r2SCAN predicts that GaCo$_5$ in #65 has a hull distance of 20 meV atom⁻¹, an E$_{coh}$ of 4.46 eV per atom, a D(E$_F$) of 0.96 per eV per atom, a γ$_{band}$ of 13.56 mJ/(mol K²) and a calculated density of 8.89 g/cm^3.
PBEsol+DMFT gives Co$_3$BSn in #221 an electronic specific heat coefficient of 9.060 mJ/(mol K²).
r2SCAN gives AlCr$_2$C MAX phase in #194 a hull distance of 0.0 meV atom⁻¹, an E$_{coh}$ of 4.68 eV per atom, a D(E$_F$) of 0.43 per eV per atom, a γ$_{band}$ of 4.12 mJ/(mol K²) and a calculated density of 5.27 g/cm^3. When it is measured, the Sommerfeld coefficient is 16.2 mJ/(mol K²) (MAX phase, low-temperature heat capacity) and the density is 5.24 g/cm³ (theoretical (X-ray) density).
r²SCAN+rVV10 predicts that SnF$_4$ in #139 has a C$_V$ at 50 K of 22.0 J/(mol K), a C$_V$ at 100 K of 55.5 J/(mol K), a C$_V$ at 200 K of 87.5 J/(mol K), a C$_V$ at 298 K of 102.5 J/(mol K), a C$_V$ at 600 K of 118.0 J/(mol K) and a C$_V$ at 1000 K of 122.0 J/(mol K).
r2SCAN predicts that InV$_2$TaC$_2$ in #194 has a hull distance of 8 meV atom⁻¹, an E$_{coh}$ of 6.36 eV per atom, a D(E$_F$) of 0.47 per eV per atom, a γ$_{band}$ of 6.66 mJ/(mol K²), a calculated density of 9.19 g/cm^3 and a DFT+SOC formation energy of -0.542 eV per atom.
r2SCAN predicts that La4Cu6MnS10 in P-1 has a vib. entropy (50 K) of 86 J/(mol K), a vib. entropy (100 K) of 256 J/(mol K), a vib. entropy (200 K) of 533 J/(mol K), a vib. entropy (298 K) of 722 J/(mol K), a vib. entropy (600 K) of 1075 J/(mol K) and a vib. entropy (1000 K) of 1340 J/(mol K).
r2SCAN predicts that BaCaO2 in Pnma has a vib. entropy (50 K) of 9.6 J/(mol K), a vib. entropy (100 K) of 32.0 J/(mol K), a vib. entropy (200 K) of 75.2 J/(mol K), a vib. entropy (298 K) of 108.4 J/(mol K), a vib. entropy (600 K) of 173.6 J/(mol K) and a vib. entropy (1000 K) of 223.6 J/(mol K).
r²SCAN+rVV10, harmonic predicts that Sb$_4$As$_3$ in #166 has a max. phonon freq. (r2SCAN) of 212 cm-1, a lattice vibrational entropy (r2SCAN, T = 298 K) of 291.2 J/(mol K), a softest unstable phonon frequency calculated with the r2SCAN functional (negative, or 0 if there is none) of 0 cm-1, a 1D u$_{rms}$(Sb) at 0 K (r2SCAN) of 0.0406 Å, a Sb phonon band center from r2SCAN of 108 cm-1 and an antimony mean force constant ⟨F⟩ calculated with r2SCAN of 102 N/m.